DFT results

ReRbCsO4 (space group I-4, #82) | LDA (remark: other calculations of this phase find no net moment) | total magnetic moment 1.00 μB/formula unit
SnHg3Te2F6 (space group P-3m1, #164) | HSE06+D3 | total magnetic moment 0.00 μB/formula unit
HfTiCoSi2 (space group I-4m2) | PW91 (remark: another spin order may be lower) | total magnetic moment 1.22 μB/formula unit
ZnMn3N antiperovskite | r²SCAN (remark: the magnetic order is undecided) | total magnetic moment 0.00 μB/formula unit
AlCo3 (space group Fm-3m, #225) | r²SCAN | total magnetic moment 4.88 μB/formula unit
Ta2FeS6 (space group P1, #1) | r²SCAN+U+rVV10 | total magnetic moment 0.00 μB/formula unit
CuFeOF3 (space group P-1) | r²SCAN+rVV10 | total magnetic moment 0.00 μB/formula unit
In2MgLu (space group P4/mmm, #123) | r²SCAN | total magnetic moment 0.00 μB/formula unit
Ni8RhFe3 (space group C2/m, #12) | PBEsol (remark: another spin order may be lower) | total magnetic moment 14.17 μB/formula unit
SrYMnSe4 (space group P21/m) | r²SCAN+rVV10 | total magnetic moment 0.00 μB/formula unit
CrCo5Cu2 (space group I4/mmm) | r²SCAN (remark: doubtful; another spin order may be lower) | total magnetic moment 5.16 μB/formula unit
FeTa2F12 (space group P-1) | r²SCAN+U+rVV10 | total magnetic moment 4.00 μB/formula unit
lacunar spinel GeV4S8 | r²SCAN | total magnetic moment 0.00 μB/formula unit
anhydrite (CaSO4) (space group Cmcm) | r²SCAN0 | total magnetic moment 0.00 μB/formula unit
GdNi2B2C (space group I4/mmm) | r²SCAN | total magnetic moment 7.27 μB/formula unit
Mg3TeSeS (space group Cc) | r²SCAN+rVV10 | total magnetic moment 0.00 μB/formula unit